{"formula": "Fr4Pd(PO4)2", "sg": "P-1", "xc": "r2SCAN", "EFG tensor eigenvalue Vzz for P [×10²¹ V/m²]": 4.07, "ηQ(P)": 0.80}
{"formula": "Ag₂HgGeS₄", "sg": "No. 121", "xc": "r2SCAN", "EFG tensor eigenvalue Vzz for Ag [×10²¹ V/m²]": -4.75, "ηQ(Ag)": 0.00, "ηQ(Ge)": 0.00}
{"formula": "TlIn₄Br₅", "sg": "No. 71", "xc": "r²SCAN+rVV10", "EFG tensor eigenvalue Vzz for Tl [×10²¹ V/m²]": 0.25, "ηQ(Tl)": 0.33}
{"formula": "UC₁₀O₂N₂H₁₀Cl₄", "sg": "No. 2", "xc": "r²SCAN+rVV10", "EFG tensor eigenvalue Vzz for O [×10²¹ V/m²]": 0.48, "ηQ(O)": 0.75, "magnitude of the O quadrupole coupling constant [MHz]": 0.298, "highest nuclear quadrupole resonance frequency of oxygen [MHz]": 0.082}
{"formula": "In₂Te₂Se", "sg": "No. 9", "xc": "r²SCAN+rVV10", "EFG tensor eigenvalue Vzz for Se [×10²¹ V/m²]": -33.2, "ηQ(Se)": 0.30}
{"formula": "SrCa₂PdO₅", "sg": "No. 71", "xc": "r2SCAN", "EFG tensor eigenvalue Vzz for Sr [×10²¹ V/m²]": 6.10, "ηQ(Sr)": 0.23, "magnitude of the Sr quadrupole coupling constant [MHz]": 45.0, "highest nuclear quadrupole resonance frequency of strontium [MHz]": 7.47, "EFG tensor eigenvalue Vzz for Ca [×10²¹ V/m²]": -2.81, "ηQ(Ca)": 0.45}
{"formula": "NiVSbO₆", "sg": "No. 163", "xc": "r²SCAN+U", "EFG tensor eigenvalue Vzz for O [×10²¹ V/m²]": -6.23, "ηQ(O)": 0.76, "magnitude of the O quadrupole coupling constant [MHz]": 3.85, "highest nuclear quadrupole resonance frequency of oxygen [MHz]": 1.06}
{"formula": "MgZrGaAl", "sg": "No. 47", "xc": "r2SCAN", "EFG tensor eigenvalue Vzz for Mg [×10²¹ V/m²]": 1.45, "ηQ(Mg)": 0.48, "magnitude of the Mg quadrupole coupling constant [MHz]": 6.97, "highest nuclear quadrupole resonance frequency of magnesium [MHz]": 2.01, "EFG tensor eigenvalue Vzz for Zr [×10²¹ V/m²]": 0.92, "ηQ(Zr)": 0.48}